Calculated properties

We ran r²SCAN+D4 on C6Al2Cl10N2S4 (space group P-1) and found that its cell volume is 527.9 Å³ and its number of formula units Z is 1.

When As4Rb2Zn5 (space group Cmcm) is calculated with r²SCANh, the cell volume is 968.9 Å³ and the number of atoms in the cell is 44.